{"formula": "Zr3CoIr2ZnAl2", "sg": "Amm2", "xc": "r2SCAN", "E_hull [meV per atom]": 63, "cohesive energy (E_coh) [eV per atom]": 5.72, "total DOS at the Fermi energy [per eV per atom]": 0.57, "unenhanced Sommerfeld coefficient γ [mJ/(mol K²)]": 12.15, "mass density [g/cm³]": 9.26, "formation energy with SOC [eV per atom]": -0.748}
{"formula": "Mg3Ag12In", "sg": "P4/mmm", "xc": "r2SCAN", "E_hull [meV per atom]": 5, "cohesive energy (E_coh) [eV per atom]": 2.73, "total DOS at the Fermi energy [per eV per atom]": 0.27, "unenhanced Sommerfeld coefficient γ [mJ/(mol K²)]": 10.2, "mass density [g/cm³]": 8.69}